First-principles data

Formula	Space group	Theory	Result
wolframite-type magnesium molybdate	-	GGA-PBE	cell volume V (12 atoms) 134.9 Å³
YCoSi2	#63	r²SCAN+rVV10	cell volume V (16 atoms) 255.8 Å³